Simulation summary

Crystal & Symmetry & Functional & Unit cell volume [Å³] & Number of atoms in the cell \\
\hline
Fe-Co-Li compound FeCo$_{5}$Li$_{2}$ & I4/mmm & MACE-MPA-0 (machine-learned potential) & 186.0 & 16 \\